First-principles data

Hg1 Ir2 La2 Rh1 in C2/m was studied in HSE12s, where its theoretical band gap equals 0.00 eV.